Computed values

When triclinic Sr3Ga8Sn(SeO3)16 (space group P1) is calculated with HSE06, the unit cell volume (76 atoms) is 1062 Å³. When tetragonal Ca2HfPbO6 (space group P4/mmm) is calculated with PBEsol, the unit cell volume is 140.3 Å³ and the number of formula units Z is 1. We ran r2SCAN+rVV10 on monoclinic AgInBr5 (space group C2/c) and found that its unit cell volume (28 atoms) is 841.7 Å³. We ran LC-ωPBE on monoclinic Li2SiSe3 (space group Cc) and found that its unit cell volume (24 atoms) is 534.3 Å³.